Simulation summary

| formula | symmetry | case | theory | least direct gap by G0W0 from r2SCAN [eV] | excess of the least direct gap over the band gap by G0W0 from r2SCAN [eV] |
|---|---|---|---|---|---|
| monoclinic CuBaSiTe$_3$ | Pc | start: r²SCAN | G₀W₀@r²SCAN | 2.39 | 0.09 |